* orthorhombic LaGaO3 (space group Pnma, no. 62), wavelength: 589: HSE06 with independent particles HSE06 absorption coefficient at 589 nm 0 per μm, electronic contribution to the relative permittivity from HSE06 bands at the independent-particle level 4.07, Abbe number νd calculated with HSE06 bands 47.4